DFT results

Ba$_{3}$SiSeS$_{3}$O (R3m)
functional: r2SCAN+D3(BJ)-ATM
volume of the conventional unit cell (hexagonal axes): 767.3 Å³
number of atoms in the cell: 27

TcN (P6$_{3}$/mmc)
functional: optB88-vdW
volume of the conventional unit cell: 39.16 Å³
number of formula units Z: 2

Ge$_{3}$Sn$_{5}$ (Fmm2)
functional: r2SCAN
volume of the conventional unit cell: 971.8 Å³
number of formula units Z: 4

CuSbS2 (Pnma)
functional: HSEsol
volume of the conventional unit cell: 322.1 Å³
number of formula units Z: 4
volume per atom: 20.13 Å³

CsVCl$_{6}$ (R-3)
functional: PET-OMAD-S (machine-learned potential)
volume of the conventional unit cell (hexagonal axes): 635.2 Å³
number of atoms in the cell: 24

Nb$_{4}$C$_{3}$N (R-3m)
functional: r2SCAN
volume of the conventional unit cell (hexagonal axes): 267.8 Å³
number of formula units Z: 3

ZnHf4Se8 (F-43m)
functional: r2SCAN
volume of the conventional unit cell: 1263 Å³
number of formula units Z: 4
volume per atom: 24.29 Å³

Ge3Si7 (R3m)
functional: PET-MAD-S 1.6 (machine-learned potential)
volume of the conventional unit cell (hexagonal axes): 626.3 Å³
number of formula units Z: 3

1T-MoS$_{2}$ (P-3m1)
functional: vdW-DF3-opt2
volume of the conventional unit cell (Z = 1): 52.32 Å³

nickeline (NiAs) (P6$_{3}$/mmc)
functional: PBEsol
volume of the conventional unit cell: 55.54 Å³
number of formula units Z: 2
volume per atom: 13.89 Å³

Al3GaSb2As2 (Cmm2)
functional: r2SCAN
volume of the conventional unit cell: 415.7 Å³
number of formula units Z: 2

CeCmO4 (R-3m)
functional: r2SCAN
volume of the conventional unit cell (hexagonal axes, 18 atoms): 239.2 Å³

BaTeF (C2/m)
functional: r2SCAN+rVV10
volume of the conventional unit cell (Z = 4): 331.1 Å³
volume per atom: 27.59 Å³

C$_{16}$H$_{11}$MnN$_{4}$O$_{3}$ (P-1)
functional: r2SCAN+rVV10
volume of the conventional unit cell (Z = 2): 693.0 Å³

NbP (Pnma)
functional: PBEsol
volume of the conventional unit cell (8 atoms): 126.7 Å³

Pd$_{2}$AuIn (Fm-3m)
functional: r2SCAN
volume of the conventional unit cell (16 atoms): 267.2 Å³

Cd2Hg2S3Te (Pc)
functional: PBEsol+D3(BJ)
volume of the conventional unit cell: 428.9 Å³
number of atoms in the cell: 16

BaCuPF (P4/nmm)
functional: optPBE-vdW
volume of the conventional unit cell: 158.6 Å³
number of formula units Z: 2

MgCuAuIn (F-43m)
functional: r2SCAN
volume of the conventional unit cell: 275.4 Å³
number of atoms in the cell: 16

Sc$_{2}$GeSiO$_{7}$ (Cm)
functional: SevenNet-l3i5 (machine-learned potential)
volume of the conventional unit cell: 271.2 Å³
number of formula units Z: 2

Ag3Ga8Al2 (C2/m)
functional: r2SCAN
volume of the conventional unit cell (Z = 2): 474.0 Å³
volume per atom: 18.23 Å³

MgLu$_{2}$ (R32)
functional: PET-MAD-S 1.6 (machine-learned potential)
volume of the conventional unit cell (hexagonal axes, Z = 6): 477.3 Å³
volume per atom: 26.52 Å³

Ca$_{4}$Cu$_{3}$Zn$_{5}$ (Pm)
functional: r2SCAN
volume of the conventional unit cell: 236.2 Å³
number of formula units Z: 1

TaTi2Co9 (P-3m1)
functional: HSE06
volume of the conventional unit cell (12 atoms): 133.9 Å³

Ni$_{2}$SnSb (Amm2)
functional: PET-OMat-S (machine-learned potential)
volume of the conventional unit cell: 134.4 Å³
number of atoms in the cell: 8
volume per atom: 16.80 Å³

LaBiRuO$_{5}$ (Pbcn)
functional: r2SCAN+rVV10
volume of the conventional unit cell (64 atoms): 832.0 Å³

SnGe$_{2}$SiO$_{8}$ (C2)
functional: MACE-MPA-0 (machine-learned potential)
volume of the conventional unit cell: 406.1 Å³
number of atoms in the cell: 24
volume per atom: 16.92 Å³

La$_{2}$OSe$_{2}$ (Pnma)
functional: MACE-MPA-0+D3(BJ) (machine-learned potential)
volume of the conventional unit cell: 482.8 Å³
number of formula units Z: 4

TiRuRhAl (F-43m)
functional: MS1
volume of the conventional unit cell: 221.5 Å³
number of formula units Z: 4

Sb$_{2}$STe$_{2}$ (P2/m)
functional: r2SCAN+D4
volume of the conventional unit cell (10 atoms): 302.5 Å³
volume per atom: 30.25 Å³

Ti$_{2}$Co$_{3}$NiSi$_{2}$Ge$_{2}$ (C2)
functional: PET-OMat-S (machine-learned potential)
volume of the conventional unit cell (20 atoms): 269.1 Å³

Ta$_{2}$WAu (Fm-3m)
functional: r2SCAN
volume of the conventional unit cell (16 atoms): 276.0 Å³